Calculated properties

Crystal; Symmetry; Case; Functional; Remark; Surface energy [J/m2]
(20-1)-oriented Ba2Rh2Sn surface; #15; -; r2SCAN; -; 0.64
(310)-oriented spinel magnesium scandium selenide surface; #227; -; r2SCAN+rVV10; -; 0.77
(100)-oriented AgCo2Cu surface; #139; 3.6 Å thick film; HISS; doubtful: it includes the strain energy of another functional's geometry; 1.21
(11-20)-oriented H6IrLiRb2 surface; #164; 5.9 Å thick film; PBEsol; -; 0.29